{"compound": "orthorhombic CuScSn2O6", "space_group": "Amm2, No. 38", "method": "SevenNet-0 (machine-learned potential)", "unit cell volume (Z = 2) [Å³]": 269.8}